First-principles data

r2SCAN run on Sc4GaSnN2 in P-6m2, No. 187 finished: B0 = 118 GPa
r2SCAN run on Ti3Nb13 in Amm2, No. 38 finished: theoretical density = 7.85 g/cm^3, signed distance to the hull of all other phases (positive above) = 23 meV per atom, cohesive energy per atom = 6.08 eV/atom, electronic density of states at the Fermi level N(EF) = 1.50 per eV per atom
r2SCAN run on ScMnPt2 in Pmmm finished: principal EFG component Vzz at the Sc site = 1.14 ×10²¹ V/m², ηQ(Sc) = 0.99, Sc quadrupolar coupling constant CQ (absolute value) = 6.07 MHz, highest-frequency Sc NQR line = 1.16 MHz, principal EFG component Vzz at the Mn site = 1.59 ×10²¹ V/m², ηQ(Mn) = 0.53
r2SCAN run on monoclinic silicon pyrophosphate, at 600 K finished: percentage ratio of third-order to harmonic forces under classical thermal sampling = 16, four-phonon percentage of the total scattering rate of heat-carrying phonons = 17, coherences' conductivity κC as a percentage of total lattice thermal conductivity = 27